Computed values

- Cr3S4-type tricobalt tetraselenide: HSE theoretical least direct gap 0.40 eV
- BiPdCl6 (C2/m): HSE theoretical least direct gap 1.34 eV
- Sr2CdAs2 (Cmc2_1): HSE06+D3 theoretical least direct gap 1.40 eV, density 5.34 g/cm³, energy above competing phases -57 meV/atom
- Tl2MnInO6 (P1): HSE theoretical least direct gap 0.84 eV
- K3HgF6 (P2_1/c): HSE theoretical least direct gap 1.55 eV, theoretical band gap with spin-orbit coupling 1.52 eV
- CuPtF6 (P-1): r²SCAN theoretical least direct gap 0.85 eV, theoretical band gap with spin-orbit coupling 0.81 eV
- A-type dipraseodymium trioxide, geometry: r2SCAN: DD-RSH-CAM (remark: 4f levels left out) theoretical least direct gap 6.67 eV
- KBiSnS3 (P2_1/m): HSE theoretical least direct gap 2.12 eV, theoretical band gap with spin-orbit coupling 1.51 eV, theoretical least direct gap with spin-orbit coupling 1.70 eV